First-principles data

Compound  Symmetry  Case  Theory  Remark  Result
rhombohedral Bi2FeCrO6  #146  -  r2SCAN+U and HSE06  -  largest shear thickness coupling k2 26.7 %; largest clamped film e31f 3.68 C/m²; largest harvesting figure 21.4 GPa
a-O0.7143Ta0.2857  -  substitutional C impurity at the Ta site  HSE06  this method failed its lab check; a learned potential made the glass; the carrier often lies away from the defect  standard deviation over sites of the transition level above valence band (0/-1) 0.36 eV; standard deviation over sites of the transition level above valence band (-1/-2) 0.07 eV; standard deviation over sites of the transition level above valence band (-2/-3) 0.79 eV